When rhombohedral Pt3NiTe8 (R-3m, No. 166) is calculated with PBEsol+DMFT, the electronic heat capacity coefficient γ is 11.59 mJ/(mol K²).
We ran PBEsol+DMFT on cubic ScZrRuIr (F-43m, No. 216) and found that its electronic heat capacity coefficient γ is 3.768 mJ/(mol K²).
When tetragonal Ni5Zn2As (I4/mmm, No. 139) is calculated with PBEsol+DMFT, the electronic heat capacity coefficient γ is 14.744 mJ/(mol K²).
We ran PBEsol+DMFT on monoclinic W2VS3Se3 (Cm, No. 8) ((100) biaxial strain, ε = -3%) and found that its electronic heat capacity coefficient γ is 13.185 mJ/(mol K²).